| formula | symmetry | method | result |
|---|---|---|---|
| LiGaTe2 | Pna21 | r²SCAN | unit cell volume 482.9 Å³; number of atoms in the cell 16 |
| rhombohedral NiMnAl2O6 | R3 | r2SCAN+U | unit cell volume (hexagonal axes) 268.8 Å³; number of atoms in the cell 30; volume per atom 8.960 Å³ |